PBE run on monoclinic B4Ta4V (C2/m, No. 12) finished: ΔE_f = -0.73 eV atom⁻¹
PBEsol run on trigonal GeO8SiZr2 (P3m1, No. 156) finished: ΔE_f = -2.63 eV atom⁻¹
LDA run on hexagonal BeGaLa (P-6m2, No. 187) finished: ΔE_f = -0.28 eV atom⁻¹
r2SCAN run on LuCu5S4 (Pm) finished: ΔE_f = -0.71 eV atom⁻¹
PBE run on trigonal B4InNbTi2 (P3m1, No. 156), no spin finished: ΔE_f = -0.80 eV atom⁻¹
r2SCAN run on orthorhombic GaInSc2 (Cmcm, No. 63) finished: ΔE_f = -0.52 eV atom⁻¹
PBE+D3(BJ) run on tetragonal Al2AsGaP2 (I-4m2, No. 119) finished: ΔE_f = -0.50 eV atom⁻¹
PET-OMat-S (machine-learned potential) run on PdNiSi4 (R-3m) finished: ΔE_f = -0.26 eV atom⁻¹
SCAN run on calcite LuBO3 (R-3c) (remark: doubtful: it includes the strain energy of another functional's geometry) finished: ΔE_f = -3.37 eV atom⁻¹
HSE06 run on orthorhombic CoLi2O3 (Fddd, No. 70) finished: ΔE_f = -1.59 eV atom⁻¹
PBE run on orthorhombic CsO2SV (Pbcm, No. 57) finished: ΔE_f = -1.95 eV atom⁻¹
r2SCAN run on Li2TcO3 (C2/m) finished: ΔE_f = -1.99 eV atom⁻¹
r2SCAN run on NaCdSb (Pnma) finished: ΔE_f = -0.45 eV atom⁻¹
r2SCAN run on tetragonal NTaV (P4/nmm, No. 129) finished: ΔE_f = -1.00 eV atom⁻¹
PBE run on orthorhombic CFe2SiSm (Cmcm, No. 63) finished: ΔE_f = -0.48 eV atom⁻¹
r2SCAN run on trigonal HfMoSi (P3m1, No. 156) finished: ΔE_f = -0.08 eV atom⁻¹
r2SCAN run on tetragonal Ge4IrLi (I4/mcm, No. 140) finished: ΔE_f = -0.24 eV atom⁻¹
r2SCAN run on tetragonal B2BaHIr2 (I4mm, No. 107) finished: ΔE_f = -0.60 eV atom⁻¹
r²SCAN+rVV10 run on PbSO4 (I41/a) finished: ΔE_f = -1.61 eV atom⁻¹ [expt.: PbSO4 (orthorhombic, Pnma): formation enthalpy -920 kJ/mol]
r²SCAN+rVV10 run on trigonal AgB2Li4 (P-3m1, No. 164) finished: ΔE_f = -0.11 eV atom⁻¹
r²SCAN+D4 run on YTeCl (P21/m) finished: ΔE_f = -2.04 eV atom⁻¹
LAK run on cubic Ag2SnY (Fm-3m, No. 225) finished: ΔE_f = -0.24 eV atom⁻¹
r2SCAN run on orthorhombic Ga2LaNi (Cmcm, No. 63) finished: ΔE_f = -0.66 eV atom⁻¹
r²SCAN+rVV10 run on hexagonal Sb4U5 (P63/mcm, No. 193) finished: ΔE_f = -0.55 eV atom⁻¹
r2SCAN run on tetragonal F4KLa (P4/mmm, No. 123) finished: ΔE_f = -3.99 eV atom⁻¹
r2SCAN run on orthorhombic LuMn2 (Cmcm, No. 63) finished: ΔE_f = 0.07 eV atom⁻¹
PBE run on c-AsB finished: ΔE_f = -0.02 eV atom⁻¹
r2SCAN run on hexagonal NiRe3 (P63/mmc, No. 194) finished: ΔE_f = -0.12 eV atom⁻¹
PET-OMat-S (machine-learned potential) run on rhombohedral C2MoNbTi (R3m, No. 160) finished: ΔE_f = -0.53 eV atom⁻¹
r²SCAN+rVV10 run on orthorhombic Cs2ReSe4 (Pnma, No. 62) finished: ΔE_f = -0.84 eV atom⁻¹
r2SCAN run on tetragonal Cu5GaZn4 (P4/nmm, No. 129) finished: ΔE_f = -0.11 eV atom⁻¹
r2SCAN run on Ca2Ir7Pt2B6 (C222) finished: ΔE_f = -0.54 eV atom⁻¹